## SrMg3TiN4 (I41/a), N vacancy, site 16f at 0.08 0.08 0.69
DD-RSH-CAM results
(+3/+2) level relative to the valence band maximum: 1.03 eV
(+3/+2) level's depth below the conduction band minimum: 3.04 eV
(+2/+1) level relative to the valence band maximum: 1.75 eV
(+2/+1) level's depth below the conduction band minimum: 2.32 eV
(+1/0) level relative to the valence band maximum: 2.68 eV
(+1/0) level's depth below the conduction band minimum: 1.39 eV

## Zn4P6N12S (I-43m), O on N's site
HSE results
(+1/-1) level relative to the valence band maximum: 4.10 eV
(+1/-1) level's depth below the conduction band minimum: 1.73 eV

## antimony(III) telluride (C2/m), O_Te, Wyckoff site 4i, x = 0.36, y = 0, z = 0.5
r²SCAN+rVV10 with HSE06 band edges results
remark: further charges may be stable
(0/-2) level relative to the valence band maximum: 0.50 eV
(0/-2) level's depth below the conduction band minimum: 0.02 eV

## monoclinic zirconium dioxide (P2_1/c), Mg_Zr-H_i pair
HSE results
remark: the host may rearrange around Mg_Zr–H_i(+1)
(+1/-1) level relative to the valence band maximum: 1.10 eV
(+1/-1) level's depth below the conduction band minimum: 4.11 eV

## ordered Zr0.75Ti0.25O2 (I-42m), Zr_i
DD-RSH-CAM results
(+4/+3) level relative to the valence band maximum: 3.99 eV
(+4/+3) level's depth below the conduction band minimum: 2.14 eV

## La3CuO2S3 (Pnma), V_Cu
HSE results
remark: further charges may be stable
(0/-1) level relative to the valence band maximum: 0.02 eV
(0/-1) level's depth below the conduction band minimum: 1.81 eV

## BiMgVO5 (P2_1/c), Vac_Bi
r²SCAN with HSE06 band edges results
remark: further charges may be stable
(+2/+1) level relative to the valence band maximum: 0.95 eV
(+2/+1) level's depth below the conduction band minimum: 3.44 eV
(+1/0) level relative to the valence band maximum: 1.20 eV
(+1/0) level's depth below the conduction band minimum: 3.20 eV
(0/-2) level relative to the valence band maximum: 1.54 eV
(0/-2) level's depth below the conduction band minimum: 2.86 eV

## BN (F-43m), Mg on B's site next to a vacancy of B
PBE0 results
remark: Mg_B–v_B(+1) can rearrange into a lower defect; the host may rearrange around Mg_B–v_B(+1); Mg_B–v_B(0) can rearrange into a lower defect; Mg_B–v_B can rearrange into a lower defect
(+1/0) level relative to the valence band maximum: 0.49 eV

## zinc thiogallate (P-42m), V_S
r²SCAN with HSE06 band edges results
(+2/0) level relative to the valence band maximum: 1.19 eV
(+2/0) level's depth below the conduction band minimum: 1.98 eV
(0/-1) level relative to the valence band maximum: 2.69 eV
(0/-1) level's depth below the conduction band minimum: 0.48 eV
(-1/-2) level relative to the valence band maximum: 2.72 eV
(-1/-2) level's depth below the conduction band minimum: 0.46 eV

## Sr6TiO8 (Fm-3m), Sr_i
HSE results
remark: further charges may be stable
(+2/+1) level relative to the valence band maximum: 3.84 eV
(+2/+1) level's depth below the conduction band minimum: 0.90 eV

## chalcopyrite magnesium silicon arsenide, Si_Mg
DD-RSH-CAM results
(+2/+1) level relative to the valence band maximum: 1.10 eV
(+2/+1) level's depth below the conduction band minimum: 0.82 eV
(+1/0) level relative to the valence band maximum: 1.36 eV
(+1/0) level's depth below the conduction band minimum: 0.56 eV

## potassium tellurite (P-3), V_O
DD-RSH-CAM results
(+2/+1) level relative to the valence band maximum: 3.17 eV
(+2/+1) level's depth below the conduction band minimum: 3.63 eV
(+1/0) level relative to the valence band maximum: 3.17 eV
(+1/0) level's depth below the conduction band minimum: 3.62 eV
(0/-1) level relative to the valence band maximum: 6.10 eV
(0/-1) level's depth below the conduction band minimum: 0.70 eV